Computed values

As₂O₃ (P2₁) / r2SCAN+rVV10 / formation energy -1.3 eV/atom; vs measured: As2O3 (monoclinic (claudetite), P21/c): formation enthalpy = -654.8 kJ/mol (298 K)
Nb2CrFe (Fm-3m) / PBEsol+DMFT / maximum long-time d-shell magnetic moment in the paramagnetic phase 0.421 Bohr magnetons / maximum equal-time d-shell moment 1.851 Bohr magnetons / m*/m_band 1.430